DFT results

When Yb2RbTlS2Se2 (R3m) is calculated with GGA-PBEsol, the unit cell volume (hexagonal axes, Z = 3) is 630.8 Å³. We ran PBE+U on F5Li5NiO (P4/mmm) and found that its unit cell volume (12 atoms) is 103.4 Å³. When Ga2B2N3As (R3m) is calculated with PET-OMAD-S (machine-learned potential), the unit cell volume (hexagonal axes) is 254.1 Å³ and the number of atoms in the cell is 24. We ran MACE-MPA-0 (machine-learned potential) on La3Ir (Pnma) and found that its unit cell volume (16 atoms) is 505.4 Å³. We ran PBE+D3(BJ) on Ce2TeI2 (R-3m) and found that its unit cell volume (hexagonal axes, 15 atoms) is 534.1 Å³. We ran MACE-MPA-0 (machine-learned potential) on ordered CuS0.5Se0.5 (P-6m2) (remark: doubtful: it relaxed to a cell whose proportions differ from the given one's by over 8%) and found that its unit cell volume (4 atoms) is 64.11 Å³. We ran r2SCAN+rVV10 on I6LuNa3 (C2) and found that its unit cell volume is 734.6 Å³ and its number of atoms in the cell is 20. We ran WC on CrHf2Mo3 (R-3m) and found that its unit cell volume (hexagonal axes, 18 atoms) is 303.7 Å³.